Computed values

Q: What does DFT-HSE06 give for chromium(II) pyrophosphate (C2/m, No. 12) (remark: not the ground state)?
A: The volume of the unit cell is 262.4 Å³ and the number of formula units Z is 2.

Q: What does PET-OMAD-S (machine-learned potential) give for RuRh$_4$Al$_5$ (P4/mmm, No. 123)?
A: The conventional cell volume is 131.0 Å³ and the number of formula units Z is 1.